DFT results

CdMgSeTe (P4/mmm)
functional: PET-OMAD-S (machine-learned potential)
volume of the unit cell: 96.37 Å³
number of atoms in the cell: 4

K₂CuBiBr₆ (Fm-3m)
functional: PET-MAD-S 1.6 (machine-learned potential)
volume of the unit cell: 1301 Å³
number of formula units Z: 4

BaTa₂O₆ (Pbam)
functional: MACE-MPA-0 (machine-learned potential)
volume of the unit cell: 257.3 Å³
number of atoms in the cell: 18
volume per atom: 14.29 Å³

TaAlRu₂ (P4/mmm)
functional: MACE-MPA-0 (machine-learned potential)
volume of the unit cell (4 atoms): 59.36 Å³
volume per atom: 14.84 Å³

FrKI₂ (R-3m)
functional: GGA-PBEsol
volume of the unit cell (hexagonal axes, Z = 3): 604.8 Å³

Ge₂SeCl₂ (R3m)
functional: r²SCAN+D4
volume of the unit cell (hexagonal axes, 15 atoms): 397.8 Å³

Sr2Ni4CuSb3 (P-4m2)
functional: GGA-PBEsol
volume of the unit cell: 189.3 Å³
number of atoms in the cell: 10

La₃ONSe₂ (C2/m)
functional: r²SCAN
volume of the unit cell: 679.8 Å³
number of formula units Z: 4

K₃ScCl₆ (R-3)
functional: LDA
volume of the unit cell (hexagonal axes): 829.3 Å³
number of atoms in the cell: 30

K₂Cu₂Cl₃Br₃ (Cm)
functional: GGA-PBEsol
volume of the unit cell: 496.2 Å³
number of formula units Z: 2

WNi₃ (P6₃/mmc)
functional: optPBE-vdW
volume of the unit cell: 96.78 Å³
number of formula units Z: 2

Rb₃VTe₄ (I-43m)
functional: HSE03
volume of the unit cell: 690.4 Å³
number of formula units Z: 2
volume per atom: 43.15 Å³

Mg₂NiAg₃ (R-3m)
functional: LDA
volume of the unit cell (hexagonal axes, Z = 3): 298.8 Å³

BN (F-43m)
functional: GGA-PBEsol
volume of the unit cell (Z = 4): 46.88 Å³

BaTlBi (P3m1)
functional: r²SCAN+rVV10
volume of the unit cell: 112.3 Å³
number of atoms in the cell: 3

Mn3ISn2N (R3m)
functional: SevenNet-l3i5 (machine-learned potential)
remark: doubtful: it relaxed to a cell whose proportions differ from the given one's by over 8%
volume of the unit cell (hexagonal axes): 390.4 Å³
number of formula units Z: 3
volume per atom: 18.59 Å³